When orthorhombic NiVSi (space group No. 62) (uniaxial strain ∥ [001]: +2.4%) is calculated with DFT-r2SCAN, the longest distance from Si to its first shell of neighbours is 2.548 Å and the mean transverse strain is -0.799 %.